compound & symmetry & case & method & remark & result \\
\hline
ordered TaSi$_{1.5}$Ge$_{0.5}$C$_{2}$ & I$\bar{4}$m2, No. 119 & -1.5% biaxial strain parallel to (110) & GGA-PBEsol & without LO-TO splitting & highest optical phonon frequency at Γ 773 1/cm \\
Sc6Ga2Al & Immm & - & r²SCAN & - & volume-specific absorption cross-section σ$_{abs}$/V of a small sphere in H₂O (400–700 nm) 22 μm²/μm³; volume-specific absorption cross-section σ$_{abs}$/V of a small sphere in H₂O (700–1350 nm) 4.8 μm²/μm³ \\